DFT results

[r2SCAN+rVV10] zinc titanium nitride [Pna21], temperature: 1000, phases: crystal: AIMD crystal volume at 1000 K = 12.11 Å^3/atom